DFT results

Formula & Symmetry & Functional & Result & experiment \\
\hline
C2H3CuO2 & P2_1/m & r2SCAN+rVV10 & energy above the ground-state hull 153 meV atom⁻¹; cohesive energy Ec 4.61 eV per atom; density 2.80 g/cm³ & - \\
NaAg2GeF8 & P2/m & r2SCAN+rVV10 & energy above the ground-state hull 57 meV atom⁻¹; cohesive energy Ec 3.72 eV per atom; density 4.61 g/cm³ & - \\
La3CdAlS7 & P63 & r2SCAN & energy above the ground-state hull 10 meV atom⁻¹; cohesive energy Ec 5.08 eV per atom; density 4.59 g/cm³ & - \\
MnK2H9 & P-62m & r2SCAN & energy above the ground-state hull 0.0 meV atom⁻¹; cohesive energy Ec 2.34 eV per atom; density 1.80 g/cm³ & - \\
LaTeF & P63/mmc & r2SCAN & energy above the ground-state hull 9 meV atom⁻¹; cohesive energy Ec 5.42 eV per atom; density 6.49 g/cm³; ΔEf with SOC -3.057 eV per atom & - \\
K2PtO3 & P63/mcm & r2SCAN & energy above the ground-state hull 0.0 meV atom⁻¹; cohesive energy Ec 3.88 eV per atom; density 6.03 g/cm³; ΔEf with SOC -1.246 eV per atom & - \\
Mg2GeSe4 & I-42m & r2SCAN+rVV10 & energy above the ground-state hull 88 meV atom⁻¹; cohesive energy Ec 3.55 eV per atom; density 3.95 g/cm³ & - \\
HfAgNaCl6 & P-31c & r2SCAN+rVV10 & energy above the ground-state hull 11 meV atom⁻¹; cohesive energy Ec 3.94 eV per atom; density 3.85 g/cm³; ΔEf with SOC -1.843 eV per atom & - \\
Mg2BN2Cl & Pbca & r2SCAN & energy above the ground-state hull 3 meV atom⁻¹; cohesive energy Ec 4.80 eV per atom; density 2.39 g/cm³ & Mg2BN2Cl (orthorhombic): density = 2.385 g/cm³ (powder, X-ray density) \\
Os3YO9 & P2_1/m & r2SCAN & energy above the ground-state hull 0.0 meV atom⁻¹; cohesive energy Ec 5.82 eV per atom; density 8.72 g/cm³; ΔEf with SOC -1.672 eV per atom & - \\
VTiO4 & Cm & r2SCAN+U & energy above the ground-state hull 28 meV atom⁻¹; density 3.99 g/cm³ & - \\
IrSr4Cl3 & P2/c & r2SCAN+rVV10 & energy above the ground-state hull 98 meV atom⁻¹; cohesive energy Ec 4.05 eV per atom; density 4.47 g/cm³; ΔEf with SOC -1.626 eV per atom & - \\
Ga3InNa2I6 & C2/m & r2SCAN+rVV10 & energy above the ground-state hull 95 meV atom⁻¹; cohesive energy Ec 2.58 eV per atom; density 4.44 g/cm³; ΔEf with SOC -0.676 eV per atom & - \\
AgTl2LiSe4 & I-4 & r2SCAN+rVV10 & energy above the ground-state hull 18 meV atom⁻¹; cohesive energy Ec 3.00 eV per atom; density 6.28 g/cm³; ΔEf with SOC -0.459 eV per atom & - \\
UCeLiSe4 & Imma & r2SCAN+rVV10 & energy above the ground-state hull 92 meV atom⁻¹; cohesive energy Ec 4.95 eV per atom; density 5.55 g/cm³ & - \\
WRu2Ba4O12 & R3m & r2SCAN & energy above the ground-state hull 0.0 meV atom⁻¹; cohesive energy Ec 5.69 eV per atom; density 7.12 g/cm³; ΔEf with SOC -2.387 eV per atom & - \\